* PdSnTe2 (space group R-3m): BLYP volume of the conventional unit cell (hexagonal axes, Z = 3) 342.4 Å³, volume per atom 28.53 Å³
* half-Heusler TiCoSb (space group F-43m): OFR2 volume of the unit cell (Z = 4) 198.1 Å³
* NbCrIr6 (space group P4/mmm): SevenNet-l3i5 (machine-learned potential) unit-cell volume 116.3 Å³, number of atoms in the cell 8
* Hg4CdSe2Te3 (space group Imm2): DFT-r2SCAN unit cell volume 658.6 Å³, number of atoms in the cell 20, volume per atom 32.93 Å³
* In2AsSb (space group P3m1): PBE+D4 volume of the conventional unit cell 128.1 Å³, number of formula units Z 1
* PdPt2Co3O6 (space group C2/m): DFT-PBEsol volume of the conventional unit cell 241.9 Å³, number of atoms in the cell 24, volume per atom 10.08 Å³
* Sc7In2B10Bi (space group P3m1): DFT-r2SCAN unit cell volume (20 atoms) 272.0 Å³, volume per atom 13.60 Å³
* In2Al3PSb4 (space group R3m): PET-OMat-S (machine-learned potential) unit cell volume (hexagonal axes) 916.8 Å³, number of formula units Z 3
* InCu (space group P63/mmc): MACE-MPA-0 (machine-learned potential) cell volume V 77.49 Å³, number of formula units Z 2
* RaRhCuH6 (space group P63/m): DFT-r2SCAN unit cell volume (54 atoms) 623.2 Å³
* LiOH (lithium hydroxide) (space group P4/nmm): HSEsol cell volume 52.68 Å³, number of formula units Z 2
* ilmenite zinc metastannate: DFT-r2SCAN unit cell volume (hexagonal axes) 341.9 Å³, number of atoms in the cell 30
* Ti2Ta3V3 (space group Immm): DFT-r2SCAN unit cell volume 257.4 Å³, number of atoms in the cell 16
* La3Si2 (space group P4/mbm): r2SCAN+rVV10 unit cell volume (10 atoms) 279.2 Å³
* Zn2TeSe (space group P-4m2): DFT-r2SCAN cell volume V (4 atoms) 102.3 Å³
* Ca3Ta3VN8 (space group R-3m): DFT-r2SCAN cell volume V (hexagonal axes) 557.1 Å³, number of atoms in the cell 45